{"compound": "trigonal Ba₃SrTaNbSe₉", "space_group": "P3m1", "method": "SCAN", "mean electron mass [m_e]": 0.30}
{"compound": "tetragonal K₅PPo", "space_group": "P4/mmm", "method": "r²SCAN+rVV10", "electron mass (in the ab plane) [m_e]": 0.20, "electron mass (along c) [m_e]": 0.22}
{"compound": "monoclinic Y₂Ru₂Zn", "space_group": "C2/c", "method": "DFT (r2SCAN)", "mean Bader basin volume (Y) [Å³]": 16.0, "mean Bader basin volume (Ru) [Å³]": 24.9, "mean Bader basin volume (Zn) [Å³]": 18.2}
{"compound": "tetragonal Cs₂Mg₂PBi", "space_group": "P4mm", "method": "DFT (PBEsol)", "energy of formation [eV/atom]": -0.5}
{"compound": "Cu2NiMn3O8", "space_group": "R-3m", "system": "at 300 K", "method": "r²SCAN+U", "frequency below which heat is carried (50%) [cm-1]": 70, "frequency below which heat is carried (90%) [cm-1]": 204}
{"compound": "Fe3Ge", "space_group": "Fm-3m", "method": "DFT (r2SCAN)", "remark": "has imaginary modes; without LO-TO splitting", "top optical phonon [cm-1]": 282}
{"compound": "La4N2Se2S", "space_group": "C2/m", "system": "(001) surface, ending in Se over La", "method": "DFT (r2SCAN)", "surface energy [J/m2]": 0.6}
{"compound": "cubic ZnAl₂O₄(110) on top of cubic Si(110)", "method": "r²SCAN+rVV10 with HSE06 band edges", "valence offset (film less substrate) [eV]": -3.26, "conduction offset (film less substrate) [eV]": 1.67}
{"compound": "monoclinic CsRbO₂Cl", "space_group": "Cm", "method": "r²SCAN+D4", "calculated band gap [eV]": 0.0}
{"compound": "orthorhombic Zn₂BeO₃", "space_group": "Imm2", "method": "r²SCAN+rVV10", "volume [Å³/atom]": 10}
{"compound": "rhombohedral ordered LiTa₀.₅Nb₀.₅O₃", "space_group": "R3", "system": "Ti-on-Ta substitution (Ti_Ta), optimal growth conditions for forming the defect", "method": "r²SCAN with HSE06 band edges", "formation energy with Fermi level at valence band top (charge +3) [eV]": -1.72, "formation energy with Fermi level at valence band top (charge 0) [eV]": 1.94, "formation energy with Fermi level at valence band top (charge -1) [eV]": 2.96}
{"compound": "triclinic C₈H₈N₂O₂S₄Zn", "space_group": "P-1", "method": "r²SCAN+rVV10", "bulk over shear modulus": 2.37, "longitudinal sound speed [km/s]": 3.19, "transverse sound speed [km/s]": 1.66, "mean sound speed [km/s]": 1.85, "Debye temperature [K]": 241, "minimum lattice thermal conductivity [W/(m K)]": 0.69}
{"compound": "Ca2LuSbO6", "space_group": "C2/m", "method": "r²SCAN + spin-orbit coupling", "valence spin splitting [meV]": 0.00, "valence spin splitting coefficient α [eV Å]": 0.00, "conduction spin splitting [meV]": 0.00, "conduction spin splitting coefficient α [eV Å]": 0.00}
{"compound": "CaMgZr2O6", "space_group": "Pmn21", "method": "mBJ", "mean electron mass [m_e]": 1.34}
{"compound": "orthorhombic TiP₂S₆", "space_group": "Fdd2", "method": "r²SCAN+rVV10", "electron mass (along c) [m_e]": 2.2, "electron mass (along b) [m_e]": 8.6, "electron mass (along a) [m_e]": 11}
{"compound": "Rb2La2PaS6", "space_group": "C2/m", "method": "r²SCAN+rVV10", "energy above hull [meV/atom]": 42, "cohesive energy [eV/atom]": 5.32, "density [g/cm³]": 4.09, "formation energy with spin-orbit coupling [eV/atom]": -2.096}